Computed values

According to r²SCAN+rVV10, orthorhombic Bi3HfLa (space group No. 57) has an absolute value of the nuclear quadrupole coupling constant of hafnium of 1535 MHz and a maximum hafnium nuclear quadrupole resonance (NQR) frequency of 327 MHz.